Calculated properties

Within r2SCAN, ScSbO₄ (Cmmm, No. 65) is found to have a percentage of the positive CTE contribution offset by negative-Grüneisen modes at 300 K (r2SCAN) of 11 % and a direction-averaged CLTE at 300 K (full QHA with r2SCAN) of 4.2 ppm/K.
Zn3CoFe8O16 (P-4m2) was studied in r2SCAN, where its percentage of the positive CTE contribution offset by negative-Grüneisen modes at 300 K (r2SCAN) equals 1 %, its direction-averaged CLTE at 300 K (full QHA with r2SCAN) equals 7.3 ppm/K and its thermoelastic relaxation strength at 300 K (r2SCAN) equals 7.91 parts per thousand.
Within r2SCAN, CdSb₂O₆ (P3̄1m, No. 162) is found to have a percentage of the positive CTE contribution offset by negative-Grüneisen modes at 300 K (r2SCAN) of 0.00 %.